DFT results

- tetragonal CuAl₅ in P4/mmm, no. 123: PBEsol volume of the conventional unit cell (Z = 1) 90.96 Å³
- Ti in Im-3m: PBE volume of the conventional unit cell 34.52 Å³, number of atoms in the cell 2
- Li2InScSSe3 in P1: PBEsol volume of the conventional unit cell (Z = 1) 200.3 Å³
- cubic ScGe₂TaO₆ in Fm3̄m, no. 225: PBE volume of the conventional unit cell 522.9 Å³, number of atoms in the cell 40
- tetragonal BaPbRu₂O₆ in I4̄2m, no. 121: SevenNet-l3i5 (machine-learned potential) volume of the conventional unit cell 261.9 Å³, number of formula units Z 2, volume per atom 13.09 Å³
- rhombohedral LaRhGa₄Ge₂ in R3̄m, no. 166: r²SCAN volume of the conventional unit cell (hexagonal axes) 484.8 Å³, number of atoms in the cell 24
- trigonal Sc₂Hf₂Hg₂InB₈ in P3m1, no. 156: r²SCAN volume of the conventional unit cell (Z = 1) 194.1 Å³
- monoclinic Ga₄NbO₈ in C2/m, no. 12: PBEsol volume of the conventional unit cell 300.2 Å³, number of atoms in the cell 26, volume per atom 11.54 Å³
- hexagonal ZrMoS₂Te₂ in P6̄m2, no. 187: rVV10 volume of the conventional unit cell 146.5 Å³, number of formula units Z 1, volume per atom 24.42 Å³
- monoclinic Li₃GaIn₂O₆ in C2/m, no. 12: PBEsol volume of the conventional unit cell 246.3 Å³, number of atoms in the cell 24
- trigonal TlCoMn₃O₈ in P3̄m1, no. 164: r2SCAN+rVV10 volume of the conventional unit cell 181.3 Å³, number of atoms in the cell 13
- orthorhombic Ba₃GeO in Pnma, no. 62: MACE-MPA-0 (machine-learned potential) volume of the conventional unit cell (Z = 4) 640.6 Å³
- monazite NdPO₄: LDA volume of the conventional unit cell 282.0 Å³, number of formula units Z 4
- trigonal Sr₃Ag₂Zn₂Sb₄ in P3̄m1, no. 164: PET-OMAD-S (machine-learned potential) volume of the conventional unit cell (11 atoms) 298.1 Å³
- monoclinic MgSnP in C2/m, no. 12: r2SCAN+rVV10 volume of the conventional unit cell (12 atoms) 313.0 Å³
- monoclinic MgMoO₄·H₂O in C2/c, no. 15: r²SCAN volume of the conventional unit cell 429.5 Å³, number of atoms in the cell 36, volume per atom 11.93 Å³